Computed values

Compound & Symmetry & Case & Theory & Maximum S²σ/τ at room temperature [×10¹⁰ W/(m K² s)] & Maximum S²σ/τ at 600 K [×10¹⁰ W/(m K² s)] & Maximum S²σ/τ at 900 K [×10¹⁰ W/(m K² s)] \\
\hline
magnesium tantalate & P42/mnm, #136 & n-type conduction & HSE06 + SOC & 16 & 30 & 39 \\